DFT results

Task: estimate the DFT (LDA) result for cubic Ag2O (Pn-3m).
Answer: conventional cell volume (6 atoms) 99.69 Å³ and volume per atom 16.62 Å³

Q: What does PET-OMAD-S+D3(BJ) (machine-learned potential) give for Ga5Al2As5Sb2 (R3m)?
A: The volume of the conventional unit cell (hexagonal axes, Z = 3) is 993.0 Å³.

Task: estimate the DFT-r2SCAN result for MgNi2P (Pnma).
Answer: volume of the conventional unit cell 200.8 Å³ and number of formula units Z 4

Q: What does DFT-r2SCAN give for Lu3Pd2PtP3 (Amm2)?
A: The volume of the unit cell (18 atoms) is 307.1 Å³.

Task: estimate the DFT-HSE06 result for In2AlP3 (Cmc21).
Answer: conventional cell volume (Z = 4) 571.7 Å³

Q: What does DFT-r2SCAN give for Ba5TaNb3O15 (P3m1)?
A: The volume of the unit cell (24 atoms) is 345.7 Å³.

Task: estimate the DFT-PBEsol result for In2S3 (indium(III) sulfide) (Cc).
Answer: cell volume (20 atoms) 506.6 Å³ and volume per atom 25.33 Å³

Q: What does r²SCAN+rVV10 give for CuInZrSe2S (P-3m1)?
A: The cell volume (Z = 2) is 268.3 Å³.